r²SCAN+U gives rhombohedral SrCoF6 (space group R-3m) a magnetic moment per atom of 0.00 μ_B/atom.

r²SCAN predicts that Li8TaNb7O24 (space group R3) has a magnetic moment per atom of 0.00 μ_B/atom.